DFT results

Formula  Space group  System  Theory  Remark  ΔE_H* (HSE06) [eV]
tetragonal BaBi$_2$OSc$_2$  P4/mmm  (100) surface, slab: large  the study of adsorption in HSE06 (starting from r²SCAN's structures)  at this coverage  -0.46
tetragonal In$_2$SbTi$_5$  I4/mcm  (100) surface  the study of adsorption in HSE06 (starting from r²SCAN's structures)  -  -0.687
hexagonal Al$_3$NZr$_5$  P6$_3$/mcm  (11-22) surface  the study of adsorption in HSE06 (starting from r²SCAN's structures)  -  -1.237